Sc5O7 in C2/m; r²SCAN; mean Bader atomic volume of scandium: 8.6 Å³; mean Bader atomic volume of oxygen: 12.6 Å³
Ba7Cl2F12 in No. 174; r²SCAN; mean Bader atomic volume of barium: 23.5 Å³; mean Bader atomic volume of chlorine: 31.2 Å³; mean Bader atomic volume of fluorine: 15.1 Å³